## Sr6Se5 in C2/m
HSE06 + SOC results
undoped electrical conductivity over relaxation time at 600 K: 0.021 ×10¹⁸ per Ω m s
undoped electrical conductivity over relaxation time at 900 K: 0.31 ×10¹⁸ per Ω m s

## TaNiRh in P6$_3$/mmc, No. 194
r2SCAN results
incompressibility: 261 GPa

## C15 NbCr$_2$, (001) plane strained biaxially by +1.5%, remaining dimensions unchanged
HSE06 results
lowest optical phonon frequency at Γ (imaginary shown as negative): 187.6 cm⁻¹

## TaNbGe$_3$As in Cm, No. 8
PBEsol results
density of states within about 0.2 eV of the Fermi energy: 0.528 states/eV per atom

## Ca2Au3Zn4Sn in P-4m2
r2SCAN results
electronic density of states N(E$_F$) with SO coupling: 0.41 per eV per atom

## Zr$_3$O in R-3c, No. 167, zirconium-site tin (Sn$_{\mathrm{Zr}}$), 1 in every 24 substituted
HSE06 results
density of states within about 0.4 eV of the Fermi energy: 0.388 states/eV per atom

## C$_{12}$H$_8$BrFO in Cc, No. 9
r2SCAN+rVV10 results
mean atoms-in-molecules (AIM) basin volume for C: 10.6 Å^3
mean atoms-in-molecules (AIM) basin volume for H: 6.5 Å^3
mean atoms-in-molecules (AIM) basin volume for O: 14.1 Å^3
mean atoms-in-molecules (AIM) basin volume for Br: 34.3 Å^3
mean atoms-in-molecules (AIM) basin volume for F: 16.2 Å^3

## PaPt$_2$Sn in P6$_3$/mmc, No. 194
LDA results
crystallographic density D$_x$: 15.58 g/cm3
energy above the lowest-energy combination of other phases: 30 meV atom⁻¹
total density of states (TDOS) at E$_F$: 1.18 per eV per atom

## Pt in Mo at 500 K
r2SCAN results
Gibbs energy of GB segregation: -1.394 eV
grain boundary segregation energy for the lowest-energy site: -1.847 eV
solute misfit volume: -0.384 Å^3

## Zr$_6$RhP$_2$ in P-62m, No. 189
r2SCAN results
ratio of absorption cross-section to particle volume for a small sphere suspended in water at wavelengths of 400 to 700 nm: 15 μm²/μm³
ratio of absorption cross-section to particle volume for a small sphere suspended in water at wavelengths of 700 to 1350 nm: 4.0 μm²/μm³

## LiMgTeI in R3m, No. 160
r2SCAN results
calculated minimum direct band gap: 3.420 eV

## Ca3AsBr3 in No. 221, p-type conduction
HSE06 + SOC results
maximum power factor per unit relaxation time (PF/τ) at 300 K: 5.1 ×10¹⁰ W/(m K² s)
maximum power factor per unit relaxation time (PF/τ) at 600 K: 17 ×10¹⁰ W/(m K² s)
maximum power factor per unit relaxation time (PF/τ) at 900 K: 33 ×10¹⁰ W/(m K² s)

## Fe4CoAs4 in I4/m
r2SCAN results
crystallographic density D$_x$: 8.026 g/cm3
average nearest-neighbor distance: 2.275 angstrom
a-axis lattice constant: 8.366 angstrom
unit cell dimension c: 3.441 angstrom
average distance from the As site to its 6 nearest neighbors: 2.366 angstrom

## Ca2CrH6 in Fm-3m
r2SCAN results
total magnetic moment per atom: 0.22 μB/atom

## Ba$_2$Mg$_6$Si$_3$ in P-62m, No. 189
r2SCAN results
formation energy from the elements: -0.27 eV/atom

## Sc$_3$Al$_4$ in Immm, No. 71
r2SCAN results
λ$_{dip}$ (reflectance): 400 nm
dip reflectivity R$_{dip}$: 43 %

## Ti$_3$WIr$_2$ in P4/mmm, No. 123
r2SCAN results
intensity reflection coefficient at 450 nm: 52 %
intensity reflection coefficient at 550 nm: 55 %
intensity reflection coefficient at 633 nm: 61 %
intensity reflection coefficient at 650 nm: 62 %

## MgAgScTe$_3$ in Cm, No. 8
PBEsol results
static k value: 10.0

## Mg$_3$Mn$_3$Se$_4$Te$_2$ in P3m1, No. 156, with the lattice vectors of Mg$_3$Zn$_3$Se$_4$Te$_2$
PET-OMat-S (machine-learned potential) results
lowest optical phonon frequency at Γ (imaginary shown as negative): 18.85 cm⁻¹

## cubic CsCl(110)/rhombohedral Al$_2$O$_3$(0001) stack
r2SCAN+rVV10 results
work of separation: 1.03 J/m2
minimum atom–atom distance between film and substrate: 2.25 angstrom
interfacial dipole: -0.765 eV

## Fr$_2$KCrCl$_6$ in Fm-3m, No. 225
HSE06 results
max. abs. magnetic moment per Cr atom (within atomic spheres): 2.76 μB

## RbSb(AsO4)2 in R-3
HSE06 results
calculated band gap E$_g$: 4.42 eV

## Pt4CuSb3 in P63/mmc
PET-MAD, harmonic, on a structure that the potential relaxed and DFT didn't results
lowest zone-center optical phonon frequency (MLIP, imaginary shown as negative): 48 cm⁻¹
ω$_{max}$(Γ) (MLIP, no LO-TO splitting): 205 cm⁻¹
lowest cell-doubling zone-boundary phonon frequency (MLIP, imaginary modes shown as negative): 27 cm⁻¹
most negative phonon frequency (MLIP, 0 if no imaginary modes): 0 cm⁻¹
highest phonon frequency from a machine-learned interatomic potential: 205 cm⁻¹
MLIP-predicted mean phonon wavenumber: 117 cm⁻¹

## FeGa$_2$S$_4$ in I-4, No. 82
r2SCAN results
modulus of elasticity in shear: 22.0 GPa
modulus of elasticity in tension: 57.2 GPa
transverse contraction ratio: 0.30
crystallographic density D$_x$: 3.62 g/cm3
bulk modulus B: 47.8 GPa
universal anisotropic index: 3.2

## Nb$_2$CrMn$_3$Ni$_6$ in C2/m, No. 12
r2SCAN results
remark: doubtful
formation energy from the elements: -0.06 eV/atom

## CsRbAu2 in Amm2
r2SCAN results
energy above hull (E$_{hull}$): 6 meV atom⁻¹
cohesive energy: 2.41 eV/atom
crystallographic density D$_x$: 6.65 g/cm3
DFT+SOC formation energy: -0.300 eV/atom

## NaCuUSe4 in P21/m
r2SCAN results
copper 3d density of states at the Fermi energy per eV per copper atom: 0.093
uranium 6d density of states at the Fermi energy per eV per uranium atom: 0.031
uranium 5f density of states at the Fermi energy per eV per uranium atom: 0.46
selenium 4p density of states at the Fermi energy per eV per selenium atom: 0.089

## MgCd$_6$Se$_3$Te$_4$ in R3m, No. 160, neutral tellurium-site vacancy (V$_{\mathrm{Te}}$) (site 1 of 4), 42-atom cell, chemical potentials of the pure elements
BEEF-vdW results
remark: doubtful: it includes the strain energy of another functional's geometry
E$_{form}$: 1.77 eV

## Y2Zr2GaSb in I4mm
r2SCAN results
electronic density of states N(E$_F$) with SO coupling: 0.85 per eV per atom

## Na$_3$Ag$_3$W$_2$O$_6$F$_6$ in R-3, No. 148
r2SCAN results
density-of-states mass of conduction electrons: 2.4 mₑ
effective conduction band density of states (300 K): 9.5e+19 per cm³
energy separation to the next conduction band: 0.33 eV
effective mass of holes: 6.6 mₑ
hole density-of-states effective mass: 14 mₑ
effective density of states for holes at T = 300 K: 1.3e+21 per cm³

## Cs$_2$MgZnF$_6$ in R-3m, No. 166
r2SCAN results
mean atoms-in-molecules (AIM) basin volume for Cs: 30.1 Å^3
mean atoms-in-molecules (AIM) basin volume for Mg: 4.7 Å^3
mean atoms-in-molecules (AIM) basin volume for Zn: 8.9 Å^3
mean atoms-in-molecules (AIM) basin volume for F: 14.1 Å^3

## LiTl$_2$AgSe$_2$ in Ibam, No. 72
HSE06 results
calculated band gap E$_g$: 1.21 eV